Computed values

crystal, symmetry, theory, remark, highest optical phonon frequency at Γ [1/cm]
rubidium tetrafluoroaluminate, No. 38, DFT-r2SCAN, without LO-TO splitting, 704